DFT results

Calculations on the (112) surface of CaZr(AsO4)2 in I-4m2 (ending in 2 O over O, from the bulk band edges) with DFT-r2SCAN yield a surface electron affinity (EA) of 3.0 eV.

Calculations on YAgAs2 in P4/nmm with DFT-r2SCAN yield an E_form of -0.9 eV atom⁻¹.